DFT results

1. Cl4H3K (R-3c, No. 167): r²SCAN pressure derivative of the band gap 224 meV/GPa, computed band gap volume deformation potential -2.69 eV, computed slope of the minimum direct gap vs. ln(V/V0) -2.78 eV, bulk modulus of elasticity 12.0 GPa
2. double perovskite Ba2NiMoO6 (Fm-3m): r2SCAN+U lattice vibrational free energy at 50 K 58 meV atom⁻¹, lattice vibrational free energy at 100 K 56 meV atom⁻¹, lattice vibrational free energy at 200 K 45 meV atom⁻¹, lattice vibrational free energy at 298 K 26 meV atom⁻¹, lattice vibrational free energy at 600 K -70 meV atom⁻¹, lattice vibrational free energy at 1000 K -254 meV atom⁻¹
3. InLaPt4 (F-43m, No. 216): r²SCAN density of states at the Fermi level with spin-orbit coupling 0.41 per eV per atom
4. Ga5InSb6 (P3m1, No. 156), -3% biaxial strain in the (10-10) plane, other dimensions held: PET-OMat-S (machine-learned potential) lowest Γ-point phonon frequency excluding acoustic modes (imaginary reported as negative) 22.96 1/cm
5. Al7GaO12 (R-3, No. 148), missing O atom, site 18f at 0.0 0.16 0.25, in the growth that favours it most: r2SCAN with HSE06 band edges (remark: further charges may be stable) defect formation energy of the +2 charge state for EF at the valence band edge -3.73 eV, defect formation energy of the +1 charge state for EF at the valence band edge -0.29 eV, defect formation energy of the 0 charge state for EF at the valence band edge 3.71 eV, defect formation energy of the -1 charge state for EF at the valence band edge 10.90 eV, defect formation energy of the -2 charge state for EF at the valence band edge 18.18 eV
6. CsIrO8P2 (C2/m, No. 12): r²SCAN minimum phosphorus–oxygen bond distance d_min 1.48 angstrom, minimum iridium–oxygen bond distance d_min 1.95 angstrom, minimum cesium–oxygen bond distance d_min 3.11 angstrom
7. Zr3Mn2Rh (P4/mmm): r²SCAN Bader partial charge averaged over Zr sites 1.14 e, Bader partial charge averaged over Mn sites -0.89 e, Bader partial charge averaged over Rh sites -1.64 e
8. MgNiO8W2 (P1, No. 1): r2SCAN+U mean Bader atomic volume of magnesium 4.7 Å3, mean Bader atomic volume of nickel 9.0 Å3, mean Bader atomic volume of tungsten 9.0 Å3, mean Bader atomic volume of oxygen 13.0 Å3
9. O8SnSrV2 (C2/c, No. 15), substitutional Al impurity at the Sn site: r2SCAN with HSE06 band edges 0–0 transition energy for electron capture starting from charge state 0 3.56 eV, lattice relaxation energy for electron capture by the 0 charge state 0.88 eV, mean phonon energy Eph for capture of an electron by the 0 charge state 79 meV, lower limit of the Huang-Rhys parameter for electron capture at q = 0 11.1, classical activation energy for non-radiative electron capture by a centre of charge 0 2.05 eV, emission peak energy for radiative electron capture in charge state 0 2.68 eV
10. CuGePZr (P4/nmm, No. 129): r²SCAN density of states at the Fermi energy 0.12 per eV per atom
11. As2CaPt2Zr (P63/mmc, No. 194): r²SCAN Ca-3d N(EF) per eV per Ca atom 0.19, Zr-4d N(EF) per eV per Zr atom 0.69, Pt-5d N(EF) per eV per Pt atom 0.27, As-4s N(EF) per eV per As atom 0.011, As-4p N(EF) per eV per As atom 0.30
12. AgCuF6Ge (P-31c, No. 163): r²SCAN interband imaginary permittivity ε″ at 3 eV 0.21, interband imaginary permittivity ε″ at 5 eV 0.23
13. La2ScPt4Al3 (P-4m2): r²SCAN width of the hyperbolic frequency range 0.00 eV, mean ε2 over 800–2500 nm (interband only, no Drude term) 36
14. Br6In2KSm (R3, No. 146): r2SCAN+rVV10 average electron effective mass 1.60 m₀
15. Rb3TbY2Te6 (C2/m): r2SCAN+rVV10 (remark: 4f levels left out) energy above hull (E_hull) 0.0 meV atom⁻¹, mass per unit volume 5.11 g/cm³, SOC-corrected formation energy -1.646 eV per atom
16. Co4Pd (P-3m1): BEEF-vdW (remark: doubtful: it includes the strain energy of another functional's geometry) E_f 0.10 eV per atom